Simulation summary

DFT (r2SCAN) predicts that tetragonal SrMoO$_4$ has a rms displacement along one axis at 0 K (Sr) of 0.040 Å, a rms displacement along one axis at 0 K (Mo) of 0.036 Å and a rms displacement along one axis at 0 K (O) of 0.062 Å.